DFT results

crystal; space group; case; theory; remark; result; measured
CH6MnN10; P2_1/c, no. 14; -; r²SCAN+rVV10; -; "hole mass (at 5° from c) 2.2 m_e; hole mass (at 5° from the normal to the bc plane) 16 m_e; hole mass (along b) 29 m_e"; -
SnAuCu; I4/mmm, no. 139; ε_biax = +3% in the (001) plane; HSE12s; -; "density of states within about 0.2 eV of the Fermi level 0.273 states/eV per atom; mean in-plane stress, positive in tension 3.298 GPa"; -
MgCdSSe; R3m, no. 160; -; PET-OMat-S (machine-learned potential); -; volume 26.4 Å³/atom; -
amorphous Al51Hf26Si23 oxynitride with 30% N; -; -; r2SCAN meta-GGA; a learned potential made the glass; static dielectric constant 10.907; -
body-centered cubic Zr; -; (001) face; r2SCAN meta-GGA; -; work function 3.16 eV; Zr (β (bcc), Im-3m): work function = 4 eV (polycrystal)
AmBa2NaO6; Fm-3m, no. 225; -; r2SCAN meta-GGA; -; "energy above hull 10 meV/atom; cohesive energy 4.92 eV/atom; density 6.93 g/cm³; formation energy with spin-orbit coupling -2.605 eV/atom"; -
MnCa2O3; Immm, no. 71; -; r²SCAN+U; -; "energy above hull 21 meV/atom; density 3.96 g/cm³"; -
La2Ca3N4; C2/m, no. 12; -; r2SCAN meta-GGA; -; "density 4.38 g/cm³; energy above competing phases 16 meV/atom; cohesive energy 4.89 eV/atom"; -
perovskite-type Rh3HoB; -; -; r2SCAN meta-GGA; metallic, and in good metals electrons carry most of the heat; "bulk over shear modulus 2.08; longitudinal sound speed 5.40 km/s; transverse sound speed 2.93 km/s; mean sound speed 3.26 km/s; Debye temperature 400 K; minimum lattice thermal conductivity 1.1 W/(m K)"; -
BaSnO2; P21/c; -; r2SCAN meta-GGA; -; volume 19.8 Å³/atom; -
Cd2Ho; P6/mmm, no. 191; -; r2SCAN meta-GGA; -; magnetic moment 1.36 μB/atom; -
CuCo3P4O16; Pm, no. 6; -; r²SCAN+U; -; "energy above hull 84 meV/atom; density 3.76 g/cm³"; -
In2KCs3Br6; C2/m, no. 12; -; r²SCAN+rVV10; -; distance to the next valence band 0.01 eV; -
In4N2AsSb; Pmm2, no. 25; -; DFT (PBEsol); -; "density of states within about 0.2 eV of the Fermi level 0.242 states/eV per atom; shear modulus (Hill average) 20.54 GPa; Young's modulus (Hill average) 56.51 GPa; Poisson's ratio (Hill average) 0.376; Vickers hardness (empirical estimate) 3.101 GPa; longitudinal speed of sound in a polycrystal 4.026 km/s"; -
Tl2TaRb5As4; Pnma, no. 62; -; r²SCAN+rVV10; -; "energy above hull 0.0 meV/atom; cohesive energy 3.03 eV/atom; density 5.35 g/cm³; formation energy with spin-orbit coupling -0.579 eV/atom"; -
Ni2MnCl6; C2/m; -; r²SCAN+U+rVV10; -; "quadrupole coupling size (Mn) 8.66 MHz; highest NQR line (Mn) 2.35 MHz"; -